| Compound | Symmetry | System | Functional | Remark | Result |
|---|---|---|---|---|---|
| As3Te4Y8Zn | R-3m | - | BEEF-vdW | - | electronic density of states near the Fermi level (within about 0.4 eV) 0.452 states/eV per atom |
| PdPtV | Fmm2 | - | DFT-LDA | - | electronic density of states near the Fermi level (within about 0.4 eV) 0.786 states/eV per atom |
| CGaMnTi | P-6m2 | neutral V(C), simulation box of 32 atoms | r²SCAN | - | electronic density of states near the Fermi level (within about 0.4 eV) 0.584 states/eV per atom; spin polarisation in the vicinity of the Fermi level -0.92 %; net μ_spin per cell 18.68 μB; maximum atom-resolved spin moment 2.951 μB |
| Ga6HfPt | R-3m | - | r2SCAN-L | - | electronic density of states near the Fermi level (within about 0.4 eV) 0.304 states/eV per atom |
| Mg3N3W | Cmcm | - | r²SCAN | doubtful: the k-mesh, or the interpolation on it, may be too coarse | electronic density of states near the Fermi level (within about 0.4 eV) 0.036 states/eV per atom |
| hexagonal B2Hf | - | Li(Hf), 1 of 8 replaced | r2SCAN+rVV10 | - | electronic density of states near the Fermi level (within about 0.4 eV) 0.127 states/eV per atom |
| Ba2GeSnZn2 | P-6m2 | Ga(Sn), 1 of 4 replaced | r2SCAN+SOC | doubtful: the average over energy may be far from the value at the Fermi level itself, and can even change the other way | electronic density of states near the Fermi level (within about 0.4 eV) 0.345 states/eV per atom |
| IrRu | Pmma | - | r²SCAN | - | electronic density of states near the Fermi level (within about 0.4 eV) 0.935 states/eV per atom; Voigt–Reuss–Hill shear modulus 172.0 GPa; E_VRH 445.5 GPa; highest zone-center phonon frequency of the computed cell 234.9 1/cm; ΔE_mix vs. P63/mmc Ru and P63/mmc Ir -94.03 meV atom⁻¹; Poisson's ratio (Voigt–Reuss–Hill average) 0.295 |